DFT results

DFT-PBEsol predicts that Ti2VC3 (Immm) has a bulk modulus B of 288 GPa.
r2SCAN+rVV10 gives Cs2US4 (I4/mmm) a bulk modulus B of 33 GPa.
DFT-PBEsol predicts that K3RbMgAs2 (R3m) has a bulk modulus B of 15 GPa.
DFT-r2SCAN predicts that AlInBaTe<sub>4</sub> (No. 23) has a bulk modulus B of 23 GPa.
DFT-PBEsol gives SnHf<sub>3</sub>N (No. 63) a bulk modulus B of 154 GPa.
DFT-r2SCAN predicts that Ruddlesden-Popper Ba2SnO4 (I4/mmm) has a bulk modulus B of 110 GPa.
DFT-HSE06 predicts that RbMgSb (P4/nmm) has a bulk modulus B of 22 GPa.
DFT-r2SCAN gives GaNbLa (No. 129) a bulk modulus B of 48 GPa.
DFT-r2SCAN predicts that Nb<sub>2</sub>Ta<sub>2</sub>C<sub>3</sub> (No. 12) has a bulk modulus B of 267 GPa.
r2SCAN+rVV10 predicts that RbPt2Se3 (R-3m) has a bulk modulus B of 34 GPa.
DFT-HSE06 gives Al<sub>4</sub>Lu<sub>3</sub>Y (No. 229) a bulk modulus B of 69 GPa.
DFT-r2SCAN predicts that SbO<sub>2</sub>F (No. 9) has a bulk modulus B of 74 GPa.
DFT-r2SCAN gives In<sub>4</sub>Ag<sub>2</sub>Ba<sub>3</sub> (No. 12) a bulk modulus B of 32 GPa.
DFT-r2SCAN gives GaV<sub>11</sub> (No. 71) a bulk modulus B of 145 GPa.
r2SCAN+rVV10 predicts that SnTiS<sub>4</sub> (No. 10) has a bulk modulus B of 37 GPa.
r2SCAN+U gives Mn<sub>2</sub>Bi<sub>3</sub>O<sub>7</sub> (No. 4) a bulk modulus B of 49 GPa.